* HfZrAl₄ (F-43m): PBEsol unit cell volume 412.1 Å³, number of formula units Z 4, volume per atom 17.17 Å³
* Ba₃PtZrSe₃S₃ (Cc): r2SCAN unit cell volume (Z = 4) 1250 Å³
* Sc4GaN5 (I4/m): PBEsol unit cell volume (20 atoms) 217.2 Å³
* Ga₂AlN₃ (P6₃mc): PBE unit cell volume 136.6 Å³, number of atoms in the cell 12, volume per atom 11.39 Å³
* Nb₇Au (Im-3m): GFN1-xTB (tight binding) volume of the conventional unit cell (Z = 2) 284.3 Å³
* Ag₃TiF₇ (Cm): PBEsol unit cell volume 297.0 Å³, number of atoms in the cell 22
* Hf3Ti2Pt3 (P63/mcm): r2SCAN cell volume V (16 atoms) 287.8 Å³, volume per atom 17.99 Å³
* MnPtTe₄ (C2/m): r2SCAN+rVV10 unit cell volume 308.8 Å³, number of atoms in the cell 12